| formula | symmetry | method | result |
|---|---|---|---|
| Ca2AgInTe4 | I-42m | DFT (LDA) | volume of the unit cell 583.7 Å³; number of atoms in the cell 16 |
| Si3GeS4Se4 | P1 | HSE06+D3 | volume of the unit cell 319.8 Å³; number of formula units Z 1 |
| Fe7RhN2 | Fm-3m | DFT (r2SCAN) | volume of the unit cell (40 atoms) 443.6 Å³; volume per atom 11.09 Å³ |
| Zn5S4Te | I-4m2 | PET-MAD-S 1.6 (machine-learned potential) | volume of the unit cell 424.4 Å³; number of formula units Z 2; volume per atom 21.22 Å³ |
| ZrNi2B2 | I4/mmm | DFT (r2SCAN) | volume of the unit cell 102.9 Å³; number of formula units Z 2 |
| BaAg2Ge2 | I4/mmm | DFT (PBEsol) | volume of the unit cell 221.2 Å³; number of atoms in the cell 10 |
| Ba2LuIrO6 | Fm-3m | DFT (r2SCAN) | volume of the unit cell 568.8 Å³; number of formula units Z 4 |
| Ge2N2O | Cmc2_1 | SevenNet-0 (machine-learned potential) | volume of the unit cell (20 atoms) 286.0 Å³ |
| In3Al2PAs4 | R3m | DFT (r2SCAN) | volume of the unit cell (hexagonal axes) 768.7 Å³; number of formula units Z 3 |
| Sc2RuC2 | P4/mbm | DFT (r2SCAN) | volume of the unit cell 114.0 Å³; number of atoms in the cell 10 |
| BaLaCuS2Te | Cmcm | PBEsol+D3 | volume of the unit cell (Z = 4) 664.0 Å³; volume per atom 27.67 Å³ |
| TaH2 | P63mc | DFT (r2SCAN) | volume of the unit cell (Z = 2) 46.14 Å³; volume per atom 7.690 Å³ |
| MgSe | R3m | DFT (r2SCAN) | volume of the unit cell (hexagonal axes) 473.4 Å³; number of atoms in the cell 18 |
| Sc6Bi5Sb | C2/m | r2SCAN+rVV10 | volume of the unit cell (24 atoms) 636.0 Å³; volume per atom 26.50 Å³ |
| CsCl-type TiZn | - | DFT (PBEsol) | volume of the unit cell (Z = 1) 29.84 Å³ |
| PbCdSTe | R3m | DFT (r2SCAN) | volume of the unit cell (hexagonal axes) 653.5 Å³; number of formula units Z 6; volume per atom 27.23 Å³ |